DFT results

Zn3(PO4)2·H2O (P21/c) | r2SCAN + spin-orbit coupling | valence-band spin splitting Δ_v 0.00 meV | linear spin-splitting coefficient for holes 0.00 eV Å | spin-orbit-induced spin splitting in the conduction band 0.00 meV | SOC-induced spin-splitting parameter α (conduction band) 0.00 eV Å
C20H10F8O4 (P-1) | r2SCAN + spin-orbit coupling | valence-band spin splitting Δ_v 0.00 meV | linear spin-splitting coefficient for holes 0.00 eV Å | spin-orbit-induced spin splitting in the conduction band 0.00 meV | SOC-induced spin-splitting parameter α (conduction band) 0.00 eV Å
InIrSe3 (R-3) | r2SCAN + spin-orbit coupling | valence-band spin splitting Δ_v 0.00 meV | linear spin-splitting coefficient for holes 0.00 eV Å | spin-orbit-induced spin splitting in the conduction band 0.00 meV | SOC-induced spin-splitting parameter α (conduction band) 0.00 eV Å
Pd(NH3)4Cl2·4NH3 (P21/c) | r2SCAN + spin-orbit coupling | valence-band spin splitting Δ_v 0.00 meV | linear spin-splitting coefficient for holes 0.00 eV Å | spin-orbit-induced spin splitting in the conduction band 0.00 meV | SOC-induced spin-splitting parameter α (conduction band) 0.00 eV Å
Ca1 Cl4 Cs1 K1 (I4mm) | r2SCAN + spin-orbit coupling | valence-band spin splitting Δ_v 0.00 meV | spin-orbit-induced spin splitting in the conduction band 0.00 meV
As1 Li1 S4 Zn1 (I-4) | r2SCAN + spin-orbit coupling | valence-band spin splitting Δ_v 0.00 meV | spin-orbit-induced spin splitting in the conduction band 0.00 meV
Sc2SiO4(CO3) (P-1) | r2SCAN + spin-orbit coupling | valence-band spin splitting Δ_v 0.00 meV | linear spin-splitting coefficient for holes 0.00 eV Å | spin-orbit-induced spin splitting in the conduction band 0.00 meV | SOC-induced spin-splitting parameter α (conduction band) 0.00 eV Å
Sr2Ga2F10·H2O (Cmce) | r2SCAN + spin-orbit coupling | valence-band spin splitting Δ_v 0.00 meV | linear spin-splitting coefficient for holes 0.00 eV Å | spin-orbit-induced spin splitting in the conduction band 0.00 meV | SOC-induced spin-splitting parameter α (conduction band) 0.00 eV Å
Li1 Na2 P1 (P63/mmc) | r2SCAN + spin-orbit coupling | valence-band spin splitting Δ_v 0.00 meV | linear spin-splitting coefficient for holes 0.00 eV Å | spin-orbit-induced spin splitting in the conduction band 0.00 meV | SOC-induced spin-splitting parameter α (conduction band) 0.00 eV Å
Pb1 S4 Th1 Tl2 (P2/m) | r2SCAN + spin-orbit coupling | valence-band spin splitting Δ_v 0.00 meV | linear spin-splitting coefficient for holes 0.00 eV Å | spin-orbit-induced spin splitting in the conduction band 0.00 meV | SOC-induced spin-splitting parameter α (conduction band) 0.00 eV Å
F12 Ge1 S2 (Pnnm) | r2SCAN + spin-orbit coupling | valence-band spin splitting Δ_v 0.00 meV | linear spin-splitting coefficient for holes 0.00 eV Å | spin-orbit-induced spin splitting in the conduction band 0.00 meV | SOC-induced spin-splitting parameter α (conduction band) 0.00 eV Å